Computed values

[DFT (PBEsol)] hexagonal GaSnSr in P6_3/mmc: cell volume V = 329.4 Å³, number of formula units Z = 4, volume per atom = 27.45 Å³
[DFT (r2SCAN)] rhombohedral GeO3Zn2 in R3c: unit-cell volume (hexagonal axes, 36 atoms) = 584.3 Å³
[revPBE] tetragonal GeSi3 in P-4m2: cell volume V = 86.29 Å³, number of formula units Z = 1, volume per atom = 21.57 Å³
[MACE-MPA-0 (machine-learned potential)] Ta3Ni2Si in Fd-3m: volume of the conventional unit cell (Z = 16) = 1397 Å³